First-principles data

Calculations on Al3B3Sb4As2 [P3m1] (under biaxial strain of -0.8% in the (0001) plane) with HSE06 hybrid DFT yield a N(E) within ~0.4 eV of EF of 0.052 states/eV per atom, a strain energy Es of 1.440 meV per atom and an average in-plane stress (σxx + σyy)/2 (tensile > 0) of -1.361 GPa.
With DFT (PBEsol), we obtain for Co6Sn5Al [Cmmm] a N(E) within ~0.4 eV of EF of 0.672 states/eV per atom, an electron spin polarization in an energy window around EF of -40.21 %, a Hill shear modulus of 30.76 GPa, a polycrystalline Young's modulus (Hill) of 86.16 GPa, a maximum site-projected spin moment of 0.720 μB and a Voigt-Reuss-Hill Poisson ratio ν_VRH of 0.401.